{"compound": "cubic Laves phase titanium diberyllide", "method": "GGA-PBE", "volume of the unit cell [Å³]": 265.7, "number of atoms in the cell": 24}
{"compound": "MgZr4Zn", "space_group": "P4/mmm", "method": "DFT-LDA", "volume of the unit cell (6 atoms) [Å³]": 120.7}